Simulation summary

## intermetallic Sc₄RhIn (space group #216)
r2SCAN results
remark: the magnetic order is undecided
magnetic moment: 0.42 μB per formula unit

## Co3Fe2TiO8 (space group R-3m)
r2SCAN+U results
magnetic moment: 1.00 μB per formula unit

## Ca2Sc3Ge2Si3 (space group Cmcm)
PBE results
magnetic moment: 0.00 μB per formula unit

## chromium hafnium selenide (Cr₄HfSe₈) (space group #164)
mBEEF results
remark: another spin order may be lower
magnetic moment: 11.69 μB per formula unit